When Lu2Hf2O7 [C2/m] is calculated with DFT (r2SCAN), the atomization energy per atom with SOC is 7.38 eV atom⁻¹.
When tetragonal holmium chromate [I4$_{1}$22] is calculated with r²SCAN+U, the first-neighbor distance r(Cr–O) is 1.69 Å and the first-neighbor distance r(Ho–O) is 2.29 Å.
When rhombohedral InScSe$_{2}$ [R$\bar{3}$m] is calculated with r²SCAN + spin-orbit coupling (remark: The undoped crystal's own electrons and holes change the coefficient by 10 μV/K or more up to 10¹⁹ per cm³ at 600 K and up to 10¹⁹ at 900 K, and the second set's often at heavier doping and lower temperature too. Those values hang on the gap, and on giving electrons and holes the same relaxation time. r2SCAN usually makes a gap too narrow. HSE06 gives these bands a gap of 0.44 eV), the intrinsic electrical conductivity in the a direction divided by the relaxation time at room temperature is 0.020 ×10¹⁸ per Ω m s, the intrinsic electrical conductivity in the a direction divided by the relaxation time at 600 K is 0.53 ×10¹⁸ per Ω m s, the intrinsic electrical conductivity in the a direction divided by the relaxation time at 900 K is 1.9 ×10¹⁸ per Ω m s, the undoped electrical conductivity over relaxation time along the c axis at room temperature is 0.048 ×10¹⁸ per Ω m s, the undoped electrical conductivity over relaxation time along the c axis at 600 K is 1.3 ×10¹⁸ per Ω m s and the undoped electrical conductivity over relaxation time along the c axis at 900 K is 4.6 ×10¹⁸ per Ω m s.
We ran hybrid DFT (HSE06) on Sr4CuO5 [Immm] and found that its E$_{f}$ is -2.37 eV atom⁻¹.
We ran DFT (r2SCAN) on tetragonal AuIrTiZn [P4mm] and found that its ⟨V$_{Bader}$⟩(Ti) is 9.4 Å^3, its ⟨V$_{Bader}$⟩(Ir) is 19.8 Å^3, its ⟨V$_{Bader}$⟩(Au) is 21.0 Å^3 and its ⟨V$_{Bader}$⟩(Zn) is 11.1 Å^3.
We ran DFT (r2SCAN) on Ni9CuSb2 [P4/mmm] and found that its plasma energy is 2.34 eV, its rms Fermi velocity ⟨v_F²⟩^(1/2) is 2.54 ×10⁵ m/s, its ρ·λ is 25.1 ×10⁻¹⁶ Ω m², its minimum unscreened plasma frequency is 1.79 eV, its maximum Drude plasma frequency is 2.57 eV and its ρ$_{0λ}$ along the best axis is 20.8 ×10⁻¹⁶ Ω m².
When tetragonal In$_{4}$Sn$_{4}$Sr [P4$_{2}$/nmc] is calculated with DFT (r2SCAN), the calculated bandgap is 0.00 eV.
We ran DFT (r2SCAN) on rhombohedral InLa$_{4}$Mg$_{3}$ [R$\bar{3}$m] and found that its ρλ along the worst axis is 29.7 ×10⁻¹⁶ Ω m².
When an Al antisite on the Mg site in monoclinic Al$_{14}$Mg$_{3}$O$_{24}$ [Cm] (Wyckoff 2a (0.17, 0, 0.42), at the chemical potential limit that most favors the defect) is calculated with r²SCAN with HSE06 band edges (remark: further charges may be stable), the formation energy at the VBM for charge state +1 is -4.66 eV and the formation energy at the VBM for charge state -1 is 8.67 eV.
We ran EAM (force field) on trigonal Ta$_{2}$W$_{7}$ [P$\bar{3}$m1] and found that its G$_{Hill}$ is 134.0 GPa, its polycrystalline Young's modulus (Hill) is 346.9 GPa, its c$_{11}$ is 465.1 GPa, its c$_{12}$ is 193.5 GPa, its c$_{13}$ is 186.4 GPa and its c$_{33}$ is 471.0 GPa.
When hexagonal lanthanum indate [P6$_{3}$cm] is calculated with DFT (r2SCAN), the phonon cutoff frequency is 633 cm⁻¹, the highest zone-center longitudinal optical phonon frequency is 633 cm⁻¹, the average phonon frequency ⟨ω⟩ is 287 cm⁻¹, the Debye temperature from the first moment of the phonon density of states is 551 K, the width of the widest forbidden frequency range between phonon bands is 0 cm⁻¹ and the ZPVE is 53.4 meV/atom.
We ran DFT (r2SCAN) on tetragonal AuNiZn$_{2}$ [I4/mmm] and found that its ⟨V$_{Bader}$⟩(Ni) is 12.3 Å^3, its ⟨V$_{Bader}$⟩(Au) is 19.1 Å^3 and its ⟨V$_{Bader}$⟩(Zn) is 11.4 Å^3.